With DFT (LDA), we obtain for SrCaMgAsP in Cmc2_1 an electron band mass of 0.31 m₀.
Calculations on ScRh6Ga5 in Cmmm with DFT-r2SCAN yield a shear modulus of 77.3 GPa, a Young's modulus E of 206 GPa, a transverse contraction ratio of 0.33, a density of 10 g cm⁻³, a K of 201 GPa and a universal anisotropy index (5G_V/GR + KV/KR − 6) of 0.22.
With DFT-r2SCAN, we obtain for MgAgSe2O6 in C2/m (uniaxial strain ∥ [100]: +2.4%) a volume of 14.9 Å^3/atom.
With r²SCAN+SOC, we obtain for alpha-Zr2N2S (remark: The undoped crystal's own electrons and holes change the coefficient by 10 μV/K or more up to 10¹⁸ per cm³ at 900 K, and the second set's often at heavier doping and lower temperature too. Those values hang on the gap, and on giving electrons and holes the same relaxation time. r2SCAN usually makes a gap too narrow. HSE06 gives these bands a gap of 1.42 eV) a thermopower of the undoped material at 600 K assuming DOS-proportional scattering of 113 μV/K and a thermopower of the undoped material at 900 K assuming DOS-proportional scattering of 22 μV/K.
Calculations on indium monosulfide (InS) in Cmce with a fit to the RPA's screening (on r²SCAN's bands) yield an inverse screening length of 1.25 Å⁻¹.
With DFT-r2SCAN, we obtain for cobalt monosilicide (CoSi) in C2/m a mean first-shell distance at the Co site of 2.404 Å.
With DFT-r2SCAN, we obtain for Cs4Mg3H10 in Cmce (at a temperature of 300 K) an upper cut-off frequency enclosing 50% of the integrated spectral thermal conductivity κ(ω) for 100 nm grains of 37 1/cm and an upper cut-off frequency enclosing 90% of the integrated spectral thermal conductivity κ(ω) for 100 nm grains of 74 1/cm.
Calculations on Sr2CoRhIn4 in Amm2 with DFT-r2SCAN yield a d(log moment)/d(log volume) of 0.65 and a K of 45.3 GPa.
Calculations on BaLaPt8B2 in P6/mmm with DFT-r2SCAN yield an average Bader volume per Ba atom of 20.0 Å3, an average Bader volume per La atom of 21.1 Å3, an average Bader volume per Pt atom of 18.7 Å3 and an average Bader volume per B atom of 6.5 Å3.
Calculations on Lu3Au3Bi2Sb2 in I213 (temperature: 600, bands: hse06, carriers: holes, doping: 19) with strained cells' stresses (r²SCAN+rVV10) yield a longitudinal modulus M passed to AMSET of 144 GPa.
With DFT-r2SCAN, we obtain for Zr3Ag4 in I4/mmm an average Bader volume per Zr atom of 17.3 Å3 and an average Bader volume per Ag atom of 20.9 Å3.
With DFT-r2SCAN, we obtain for HoNi4B in P6/mmm a minimum Ni–B interatomic distance of 2.02 Å, a Ni–Ni nearest-neighbor distance of 2.46 Å, a minimum Ho–B interatomic distance of 2.84 Å and a minimum Ho–Ni interatomic distance of 2.84 Å.
Calculations on SrLaPd4 in F-43m with DFT-r2SCAN yield a dip position in the reflection spectrum of 450 nm and a minimum reflectance of the dip of 43 %.
Calculations on CaRu2H6 in Pnma (temperature: 300) with Boltzmann equation in PBEsol yield a mean relative phonon linewidth at room temperature (BTE, PBEsol) of 20.30 %.
With DFT-r2SCAN, we obtain for a Cd-for-Zn substitution (CdZn) in Zr3IrRhAuZn3 in P3 (1/9 substitution) a density of states within about 0.4 eV of the Fermi energy of 0.580 states/eV per atom.
With r²SCAN+SOC, we obtain for electrons in BaLaAuTe3 in Cmcm (remark: The undoped crystal's own electrons and holes change the coefficient by 10 μV/K or more up to 10¹⁸ per cm³ at 900 K, and the second set's often at heavier doping and lower temperature too. Those values hang on the gap, and on giving electrons and holes the same relaxation time. r2SCAN usually makes a gap too narrow. HSE06 gives these bands a gap of 1.17 eV) a thermopower S with 1e+18 carriers/cm³ at room temperature of -498 μV/K, a thermopower S with 1e+19 carriers/cm³ at room temperature of -301 μV/K, a thermopower S with 1e+20 carriers/cm³ at room temperature of -123 μV/K and a thermopower S with 1e+21 carriers/cm³ at room temperature of -28 μV/K.
With r²SCAN+rVV10 and r²SCAN, we obtain for GaSe in P-6m2 (remark: signs depend on the cell's orientation) an e22 of 0.15 C/m².
Calculations on Sr2IrSn2 in C2/m with DFT-r2SCAN yield a shear modulus of 23.7 GPa, a Young's modulus E of 61.7 GPa, a transverse contraction ratio of 0.30, a density of 7.02 g cm⁻³, a K of 50.6 GPa and a universal anisotropy index (5G_V/GR + KV/KR − 6) of 0.34.
With DFT-HSE06, we obtain for Sc6Sn2O in Fm-3m a volume of 19.9 Å^3/atom.
With HSE06+SOC, we obtain for electrons in Ag2BiScS4 in P2/m a peak relaxation-time-normalized power factor at room temperature with S at least 100 μV K⁻¹ in absolute value of 10 ×10¹⁰ W/(m K² s).
Calculations on InSiSe3 in P-31m with r²SCAN+rVV10 shifted to the HSE06 gap yield a theoretical excess of the optical onset over the energy gap of 0.71 eV, a direct optical absorption onset E_onset at 10 μm⁻¹ of 2.57 eV, a 589 nm absorption coefficient due to k-conserving transitions of 0.00 per μm and an ideal solar cell efficiency η (thickness L = 0.5 μm, direct absorption) of 10.7 %.
With PET-OMat-S (machine-learned potential), we obtain for the (110) surface of Sr3Au4Cu2 in C2/m (8.3 Å film) a surface formation energy of 0.66 J m-2.
Calculations on magnesium gallium selenide (MgGa2Se4) in R-3m (at a temperature of 300 K) with r²SCAN+rVV10 yield an upper cut-off frequency enclosing 50% of the integrated spectral thermal conductivity κ(ω) for 100 nm grains of 67 1/cm and an upper cut-off frequency enclosing 90% of the integrated spectral thermal conductivity κ(ω) for 100 nm grains of 111 1/cm.
With r²SCAN+rVV10, we obtain for manganese bismuth telluride (Bi2MnTe4) in R-3m (remark: in its own antiferromagnetic order) a net magnetic moment μ of 0.00 Bohr magnetons per atom.